Calculated properties

FeRuTiGe in F-43m, uniaxial strain ∥ [001]: -1.5% by revTPSS → strain energy per atom 4.585 meV per atom, uniaxial stress (tension positive) -5.323 GPa
Bi4CrTe7 in C2/m, biaxially strained by +0.8% in the (010) plane by CHGNet 0.3.0 (machine-learned potential) → strain energy per atom 0.262 meV per atom, average of the two in-plane principal stresses (tension taken as positive) 0.157 GPa
Al4Ni2PtW in R3m, uniaxial strain ∥ [11-20]: +0.75% by PET-OMAD-S (machine-learned potential) → strain energy per atom 0.245 meV per atom, uniaxial stress (tension positive) 0.699 GPa
PdHf in P4/nmm, biaxially strained by -3% in the (110) plane by PET-OMat-S (machine-learned potential) → strain energy per atom 28.21 meV per atom, average of the two in-plane principal stresses (tension taken as positive) -8.731 GPa
NiPt4Fe5 in P4/mmm, uniaxial strain ∥ [001]: -1.5% by EAM (force field) → strain energy per atom 0.307 meV per atom, uniaxial stress (tension positive) -0.447 GPa
In5NP3As in Imm2, uniaxial strain ∥ [100]: -1% by GFN1-xTB (tight binding) → strain energy per atom 0.532 meV per atom, uniaxial stress (tension positive) -0.692 GPa
Ga2AlZn3Y6 in Immm, uniaxial strain ∥ [001]: +3.6% by PET-OMat-S (machine-learned potential) → strain energy per atom 8.298 meV per atom, uniaxial stress (tension positive) 3.192 GPa
rutile SnO2 in P42/mnm, biaxially strained by +2.4% in the (110) plane by GGA-PBEsol → strain energy per atom 20.73 meV per atom, average of the two in-plane principal stresses (tension taken as positive) 10.78 GPa
Hg5ZnSe5Te in P3, +1% biaxial strain in the (0001) plane by OFR2 → strain energy per atom 1.298 meV per atom, average of the two in-plane principal stresses (tension taken as positive) 0.798 GPa
InScN2 in R3m, uniaxial strain ∥ [0001]: +0.75% by GGA-PBEsol → strain energy per atom 0.420 meV per atom, uniaxial stress (tension positive) 1.370 GPa
CrMo2Zr2C5 in R3m, uniaxial strain ∥ [0001]: +1% by SevenNet-l3i5 (machine-learned potential) → strain energy per atom 0.934 meV per atom, uniaxial stress (tension positive) 2.719 GPa
ZnK2GeCl6 in R3, biaxially strained by +3% in the (10-10) plane by PET-OMAD-S (machine-learned potential) → strain energy per atom 1.855 meV per atom, average of the two in-plane principal stresses (tension taken as positive) 0.305 GPa
Zn2Cd3S4Se in R3m, uniaxial strain ∥ [11-20]: -1.5% by AM05 → strain energy per atom 1.127 meV per atom, uniaxial stress (tension positive) -0.914 GPa
zinc blende MgSe, biaxially strained by +1.5% in the (001) plane by PET-OMat-S (machine-learned potential) → strain energy per atom 1.578 meV per atom, average of the two in-plane principal stresses (tension taken as positive) 0.613 GPa
CsKCu2C4 in P4/mmm, +1.5% biaxial strain in the (001) plane by GGA-PBEsol → strain energy per atom 1.141 meV per atom, average of the two in-plane principal stresses (tension taken as positive) 0.568 GPa
Zn4Au4Y2CaSr in C2/m, (001)-plane biaxial strain: +2.4%, cell clamped out of plane by GGA-PBEsol → strain energy per atom 11.06 meV per atom, average of the two in-plane principal stresses (tension taken as positive) 3.257 GPa
Ni3CoHf4Ge4 in I-42m, (001)-plane biaxial strain: +2%, cell clamped out of plane by r2SCAN meta-GGA (remark: doubtful) → strain energy per atom 12.57 meV per atom
Al3GaAs4 in P-43m, biaxially strained by +1.5% in the (001) plane by GFN1-xTB (tight binding) → strain energy per atom 2.360 meV per atom, average of the two in-plane principal stresses (tension taken as positive) 1.109 GPa
Al2PSb in Pmc21, +1% biaxial strain in the (001) plane, other dimensions held by PET-OMat-S+D3(BJ) (machine-learned potential) → strain energy per atom 2.505 meV per atom, average of the two in-plane principal stresses (tension taken as positive) 1.614 GPa
21H-SiC in P3m1, biaxially strained by -1% in the (0001) plane by GGA-PBEsol → strain energy per atom 3.931 meV per atom, average of the two in-plane principal stresses (tension taken as positive) -6.210 GPa